Computed values

At the HSE06 level, Co on Cu's site in I-Cu2WS4 (I-42m) shows a transition level above valence band (+1/0) of 0.26 eV and a transition level below conduction band (+1/0) of 2.07 eV.
At the r²SCAN + SOC level, holes in Na2PdH4 (I4/mmm) shows a Seebeck coefficient at 600 K (doping 1e+18 per cm³) of 752 μV/K, a Seebeck coefficient at 600 K (doping 1e+19 per cm³) of 554 μV/K, a Seebeck coefficient at 600 K (doping 1e+20 per cm³) of 356 μV/K and a Seebeck coefficient at 600 K (doping 1e+21 per cm³) of 167 μV/K.
At the r²SCAN+U level, CaWF6 (R-3) shows a magnetic moment of 0.25 μB per atom.
At the r²SCAN level, monoclinic Sn4Co2Y3 (C2/m) shows a plasma frequency of 2.04 eV, a rms Fermi velocity of 2.78 ×10⁵ m/s, a resistivity times mean free path of 35.9 ×10⁻¹⁶ Ω m², a lowest plasma frequency of 1.89 eV, a highest plasma frequency of 2.25 eV and a resistivity times mean free path along best axis of 30.9 ×10⁻¹⁶ Ω m².
According to r²SCAN + SOC, monoclinic HgBa2SbP (P2_1/m) has a valence spin splitting of 0.00 meV, a valence spin splitting coefficient α of 0.00 eV Å, a conduction spin splitting of 0.00 meV and a conduction spin splitting coefficient α of 0.00 eV Å.
At the r²SCAN+U level, orthorhombic MgSr3O4 (Pnnm) shows a density of 4.68 g/cm³.
At the GGA-PBEsol level, monoclinic PdCoB2 (P2_1/c) (+2% uniaxial strain parallel to [010]) shows a volume of 8.9 Å³ per atom.
At the GW (G0W0@r²SCAN) level, monoclinic YNaO2 (C2/c) shows a calculated band gap of 6.82 eV.
According to r²SCAN+rVV10, GeSb2Te4(0001) [R-3m]/CaMg2Bi2(0001) [P-3m1] has a work of separation of 0.439 J/m², a shortest distance across of 3.00 Å and an interface dipole of 0.226 eV.
According to GGA-PBEsol, Sn2PbSi5 (P-42m) (-2.25% uniaxial strain along [001]) has a lowest optical phonon at the zone centre (negative if imaginary) of 49.55 cm⁻¹.
At the r²SCAN level, orthorhombic Sn7Rh2Ca3 (Cmmm) shows a width of hyperbolic range of 0.00 eV and a mean interband ε2 from 800 to 2500 nm of 36.
At the r²SCAN level, Y3Co3Si7 (Amm2) shows a states at the Fermi level of 0.43 per eV per atom.
At the r²SCAN level, trigonal silver fulminate (AgCNO) (R-3) shows an energy above hull of 877 meV/atom, a cohesive energy of 4.17 eV/atom and a density of 3.76 g/cm³. Measurements on it find a density of 3.796 g/cm³ (trigonal, single crystal, X-ray density, X-ray diffraction).
At the r²SCAN+rVV10 level, Ca2AuBi (Fm-3m) shows an elastic constant (C11) of 102 GPa, an elastic constant (C12) of 21.2 GPa and an elastic constant (C44) of 21.9 GPa.
At the r²SCANh level, rock-salt EuTe (Fm-3m) shows a calculated least direct gap of 1.14 eV.
According to r²SCAN, orthorhombic Ga3YSr (Cmcm) has a volume of 24.7 Å³ per atom.
According to r²SCAN, hexagonal Mo2N(0001) surface (P6_3/mmc) (terminated by half a layer of N, with Mo beneath) has a tensile surface stress averaged over directions of -1.2 N/m.
According to r²SCAN, monoclinic Mo5Ta (P2/m) (-2% uniaxial strain parallel to [100]) (remark: without LO-TO splitting) has a highest zone-center phonon of 277 cm⁻¹.
At the r²SCAN level, Y4PtGa3 (Pmm2) shows an absorption of a small sphere in water (400 to 700 nm) of 23 μm²/μm³ and an absorption of a small sphere in water (700 to 1350 nm) of 6.8 μm²/μm³.
According to r²SCAN, orthorhombic Ga3ZnBa2 (Fmmm) has a states at the Fermi level of 0.63 per eV per atom.
At the r²SCAN+SOC level, hexagonal Nb4TaTiN6 (P-6m2) shows a volume of 10.5 Å³ per atom.
At the r²SCAN level, rhombohedral InAgS2 (R-3m) (at T = 300 K) shows a lattice thermal conductivity of 4.0 W/(m K), an isotopically pure lattice thermal conductivity of 4.0 W/(m K), a lattice thermal conductivity in 100 nm grains of 3.1 W/(m K), a lattice thermal diffusivity of 2.5 mm²/s, an isochoric heat capacity of 1.59 MJ/(m³ K) and a heat capacity weighted anharmonic linewidth percent of frequency of 3.3.
According to r²SCAN, orthorhombic ZnLi2GeO4 (Pmn2_1) has an elastic constant (C11) of 211 GPa, an elastic constant (C12) of 68.3 GPa, an elastic constant (C13) of 59.6 GPa, an elastic constant (C22) of 142 GPa, an elastic constant (C23) of 51.6 GPa and an elastic constant (C33) of 163 GPa.
According to GGA-PBEsol, tetragonal AlRu7 (I4/mmm) has a density of 11.30 g/cm³, a mean distance to the nearest neighbour of 2.611 Å, a lattice constant a of 3.750 Å, a lattice constant c of 15.35 Å and a mean distance from the Ru site to its 12 nearest neighbours of 2.671 Å.